Simulation summary

formula, symmetry, theory, unit cell volume (24 atoms) [Å³], volume per atom [Å³]
orthorhombic LaSO, "Cmce, orthorhombic", PBEsol, 452.3, 18.85